La₂FeRhSi₂ (P-4m2) was studied in r²SCAN, where its net moment equals 0.00 μB/formula unit.
K₂CuBN₂ (I4/mmm) was studied in r²SCAN, where its total magnetic moment per formula unit equals 0.00 μB.
Within r2SCAN+rVV10, Li₃HoCl₆ (P321) (remark: 4f moments left out) is found to have a magnetic moment of 0.00 μB/formula unit.
Within r²SCAN, Mg3Co2H12 (P-4m2) is found to have a total spin moment of 0.00 μB per formula unit.
Within r²SCAN, Mn₄Co₃Rh (I4/mmm) is found to have a total magnetic moment of 16.35 μB/formula unit.
Within PBEsol, NaTbO₂ (I4₁/amd) (remark: other calculations of this phase find no net moment) is found to have a net magnetic moment of 6.0 μB per formula unit.
Within r2SCAN+rVV10, RbOH·2H₂O (Pmm2) is found to have a magnetic moment of 0.00 μB/formula unit.
Within PBEsol+SOC, Y₃CoZn₂ (P4/mmm) is found to have a total magnetic moment of 0.46 μB per formula unit.